DFT results

We ran r2SCAN on Zr2Se (P63/mmc) and found that its computed energy band gap is 0.00 eV.

When NiPTe (Pmn2₁) is calculated with r2SCAN, the computed energy band gap is 0.00 eV.

When Cd₃Hg₃Se₂Te₄ (Cm) is calculated with HSE06, the computed energy band gap is 0.63 eV.

We ran r2SCAN on MnRhP (P-62m) and found that its computed energy band gap is 0.00 eV.

When plutonium monosilicide (Pnma) is calculated with HISS, the computed energy band gap is 0.00 eV.

When PbSn3Se4 (Cmmm) is calculated with optB88-vdW, the computed energy band gap is 0.00 eV.

We ran HSE06 on Cs₃Mo₂I₉ (P6₃/mmc) and found that its computed energy band gap is 2.74 eV.

When CsNaPH (P3m1) is calculated with HSE06, the computed energy band gap is 2.00 eV.

When Cs₃SnGe₂Cl₉ (P3̄m1) is calculated with HSE06, the computed energy band gap is 1.22 eV.

We ran r2SCAN on Sc₃Ni₂CuZn₃ (P6̄2m) and found that its computed energy band gap is 0.00 eV.

When In₂VO₅ (Pna2₁) is calculated with HSE06, the computed energy band gap is 2.13 eV.

We ran r2SCAN on the (010) NbCo surface (Pnma) (7.9 Å film) and found that its computed energy band gap is 0.00 eV.

When Na3BiCl6 (C2) is calculated with HSE06, the computed energy band gap is 4.97 eV.

We ran r2SCAN on VCoAs (Pnma) and found that its computed energy band gap is 0.23 eV.

We ran PBEsol on MgMnMo₂O₈ (P2) (1 + 1 superlattice) and found that its computed energy band gap is 0.36 eV.

We ran r2SCAN on MgInSi (I4/mmm) and found that its computed energy band gap is 0.00 eV.